Compound & Symmetry & System & Theory & Remark & Result \\
\hline
KLiPuBr$_{5}$ & C2/c & - & r2SCAN+rVV10 & - & electron effective mass 21.00 mₑ \\
MgAs$_{2}$ & I4$_{1}$22 & Mg-site vacancy (VMg) & r2SCAN with HSE06 band edges & further charges may be stable & ZPL of the conduction-band-to-defect transition (initial charge state -1) 0.77 eV; Franck-Condon shift d$_{FC}$ for capture of an electron by a center of charge -1 0.13 eV; PL peak position for radiative electron capture by the -1 charge state 0.64 eV; emission FWHM at 300 K for electron capture in charge state -1 0.19 eV \\